Simulation summary

formula	space group	functional	maximum atomic magnetic moment μ_max [μB]	saturation magnetic polarisation J_s [T]	magnitude of the spin polarization at the Fermi level [%]	magnetic energy difference ΔE = E_other − E_FM (lowest-energy other order) [meV per magnetic atom]
V14OsSb	Pm-3m	DFT-r2SCAN	0.62	0.00	0.0	-7